First-principles data

compound & symmetry & theory & separation between the self-trapped electron level and the bottom of the conduction band [eV] & stabilization energy due to electron self-trapping [eV] & energy level below the CBM of an electron self-trapped on Ti [eV] \\
\hline
dolomite-type BaTi(BO3)2 & R-3 & r2SCAN & 1.53 & 0.65 & 1.53 \\